Computed values

## Sc2InC MAX phase
r2SCAN results
total magnetic moment: 0.00 μB/formula unit

## Ag3Mg4F12 [#204]
r2SCAN results
net moment: 1.00 μB/formula unit

## Sr2FeSbO6 [#14]
r²SCAN+U results
total magnetic moment: 0.00 μB/formula unit

## Gd2MgPtO6 [#14]
r2SCAN results
net moment per formula unit: 0.00 μB

## W2TeSe3 [#156]
r²SCAN+rVV10 results
magnetic moment per formula unit: 0.00 μB

## Ti3Au4Al [I4/mmm]
PBEsol results
total magnetic moment per formula unit: 1.83 μB

## PaHfMoRe3 [#186]
r2SCAN results
net magnetic moment: 0.00 μB per formula unit

## TaNb29O31 [#75]
r2SCAN results
total magnetic moment: 0.00 μB/formula unit

## PaN [Fm-3m]
r2SCAN results
magnetic moment: 0.00 μB per formula unit

## Ca4PbS5 [#87]
r²SCAN+rVV10 results
magnetic moment per formula unit: 0.00 μB

## AsCl5 [#215]
r²SCAN+rVV10 results
net magnetic moment: 0.00 μB per formula unit

## Sm2MgCF4 [R-3m]
r2SCAN results
remark: 4f moments left out
total spin moment: 0.00 μB/formula unit